Computed values

| Crystal | Symmetry | Method | Result |
|---|---|---|---|
| Tl$_3$La$_2$YS$_6$ | C2/m | r2SCAN+rVV10 | volume of the unit cell (Z = 2) 667.2 Å³; volume per atom 27.80 Å³ |
| Tl$_4$SnS$_3$ | Cc | r2SCAN+rVV10 | volume of the unit cell 877.8 Å³; number of atoms in the cell 32; volume per atom 27.43 Å³ |
| K$_2$BeO$_2$ | I4/mmm | HSE06 | cell volume (Z = 2) 185.1 Å³ |
| RuWMo$_2$ | Fm-3m | PBE | unit cell volume (16 atoms) 248.2 Å³ |
| SnGe5Se2Te4 | Cm | PET-OMat-S (machine-learned potential) | cell volume V 666.4 Å³; number of formula units Z 2 |
| columbium | - | RPBE | cell volume V (2 atoms) 37.00 Å³ |
| NiPtSi$_4$ | P2$_1$2$_1$2 | HSE06 | unit-cell volume (Z = 2) 175.8 Å³; volume per atom 14.65 Å³ |
| NbZn$_3$Ga$_3$ | R-3m | r2SCAN | cell volume (hexagonal axes) 351.1 Å³; number of formula units Z 3; volume per atom 16.72 Å³ |
| Pb$_3$Sn$_3$S$_2$Se$_4$ | P-3m1 | HSE06 | unit cell volume 333.1 Å³; number of formula units Z 1; volume per atom 27.76 Å³ |
| Cu2ZrP2 | P-3m1 | LDA | cell volume V (5 atoms) 73.66 Å³; volume per atom 14.73 Å³ |
| Hg$_2$ZnSeTe$_2$ | Imm2 | PET-MAD-S 1.6 (machine-learned potential) | unit cell volume (12 atoms) 371.5 Å³ |
| BeCu$_2$PbSe$_4$ | I-42m | PET-OMAD-S (machine-learned potential) | unit cell volume 346.4 Å³; number of formula units Z 2 |